First-principles data

compound, space group, theory, hyperbolic bandwidth [eV], mean imaginary part of the interband dielectric function from 800 to 2500 nm
Al4Ag3MgCa2, #115, r2SCAN, 0.00, 24
RuSc3, #63, r2SCAN, 0.00, 38
Pt2Ba4Cl, #166, r2SCAN+rVV10, 0.14, 16
Au3Tm, #59, r2SCAN, 0.00, 41
InNb8, #139, r2SCAN, 0.00, 61
GaInPd2Ba, #129, r2SCAN, 0.00, 35
Zn5Ca, #62, r2SCAN, 0.00, 42
InY2LaN, #123, r2SCAN, 0.00, 13